[DFT-PBE] cubic perovskite BaMoO3 in Pm-3m: cell volume V = 67.49 Å³, number of atoms in the cell = 5, volume per atom = 13.50 Å³
[DFT-r2SCAN] GaLi7Nb8O16 in P-3m1, no. 164: unit-cell volume = 320.3 Å³, number of atoms in the cell = 32
[DFT-PBEsol] Cu3GeO5 in Pmm2, no. 25: volume of the conventional unit cell = 97.92 Å³, number of atoms in the cell = 9
[MACE-MPA-0 (machine-learned potential)] Ge3Si in P63mc: cell volume = 180.6 Å³, number of formula units Z = 2